Simulation summary

tetragonal SrRh4P2 (P4_2/mnm); DFT-r2SCAN; volume of the unit cell 217.8 Å³; number of formula units Z 2
hexagonal RbZnBe3F9 (P-6c2); DFT-r2SCAN; cell volume (Z = 2) 373.2 Å³; volume per atom 13.33 Å³
MoPt5 (Cmmm); MEAM (force field); unit cell volume (Z = 2) 178.9 Å³; volume per atom 14.91 Å³
tetragonal NbVAl6 (P4/mmm); DFT-r2SCAN; unit-cell volume (Z = 1) 120.9 Å³; volume per atom 15.12 Å³
cubic Ti4Rh4Sb3As (P-43m); DFT-PBEsol; cell volume V 217.0 Å³; number of atoms in the cell 12
cubic NbInF3 (Pm-3m); r²SCAN-L; cell volume V 79.59 Å³; number of atoms in the cell 5
Mg4Pd3Cu (R-3m); DFT-HSE06; unit cell volume (hexagonal axes) 381.3 Å³; number of atoms in the cell 24
rhombohedral CsScS2 (R-3m); DFT-r2SCAN; volume of the unit cell (hexagonal axes, Z = 3) 312.4 Å³
AuBiOSe (P4/nmm); r²SCAN+D3(BJ); cell volume (8 atoms) 149.4 Å³; volume per atom 18.67 Å³
tetragonal BaCaO2 (P4/nmm); DFT-r2SCAN; conventional cell volume (8 atoms) 149.5 Å³
tetragonal MgSc2Ru (P4/mmm); MACE-MPA-0 (machine-learned potential); volume of the conventional unit cell 80.07 Å³; number of atoms in the cell 4
cubic PdTl2Br6 (Fm-3m); B1WC; unit-cell volume 1029 Å³; number of formula units Z 4
orthorhombic Lu2InN3 (Immm); SevenNet-0+D3(BJ) (machine-learned potential); conventional cell volume 156.5 Å³; number of formula units Z 2; volume per atom 13.04 Å³
powellite (CaMoO4); DFT-PBE; volume of the unit cell 323.8 Å³; number of formula units Z 4
cubic LaB6 (Pm-3m); DFT (LDA); volume of the unit cell 69.02 Å³; number of formula units Z 1; volume per atom 9.860 Å³
orthorhombic CdZnS2 (Pmc2_1); r²SCAN+rVV10; unit cell volume 176.1 Å³; number of formula units Z 2
monoclinic TiNb2Si3Ge3 (C2); DFT-PBEsol; conventional cell volume (Z = 2) 269.1 Å³
tetragonal La2InCd (P4/mmm); HISS; volume of the unit cell 124.3 Å³; number of atoms in the cell 4
tetragonal MnFePt4Ga2 (P4/mmm); DFT-PBEsol; unit cell volume (8 atoms) 112.7 Å³; volume per atom 14.09 Å³
orthorhombic MnAs2 (Pnnm); DFT-r2SCAN; cell volume 111.0 Å³; number of formula units Z 2
rhombohedral Li3CuCl6 (R3); DFT-r2SCAN; cell volume (hexagonal axes) 562.7 Å³; number of atoms in the cell 30; volume per atom 18.76 Å³
HgZn3STe3 (R3m); DFT-r2SCAN; conventional cell volume (hexagonal axes) 668.3 Å³; number of formula units Z 3
tetragonal CuGaBr4 (P-42c); HSEsol; unit cell volume (12 atoms) 348.1 Å³; volume per atom 29.01 Å³
trigonal Mg2B (P-3m1); DFT-r2SCAN; conventional cell volume 94.50 Å³; number of formula units Z 2
BiSi2NbO8 (I-4m2); DFT-r2SCAN; unit cell volume (24 atoms) 277.5 Å³; volume per atom 11.56 Å³
tetragonal Hg5S2Se2Te (I-4m2); DFT-PBEsol; unit-cell volume (20 atoms) 572.1 Å³
monoclinic Rb2Cu2Mn2TeS3 (C2); DFT-r2SCAN (remark: not the ground state); unit cell volume 477.1 Å³; number of formula units Z 2
hexagonal ThMn3Al2 (P6/mmm); DFT-r2SCAN; volume of the conventional unit cell (6 atoms) 109.8 Å³; volume per atom 18.30 Å³
monoclinic NaBa2Cu3S5 (C2/m); DFT-HSE06; cell volume V 947.8 Å³; number of formula units Z 4
trigonal SnPbSi2Te6 (P312); r²SCAN+rVV10; cell volume V (Z = 1) 327.1 Å³
orthorhombic Mg4SnS3Se2 (Imm2); DFT-PBEsol; unit cell volume (20 atoms) 399.5 Å³
monoclinic Na2USnTe4 (P2/m); r²SCAN+rVV10; unit cell volume 256.6 Å³; number of formula units Z 1; volume per atom 32.08 Å³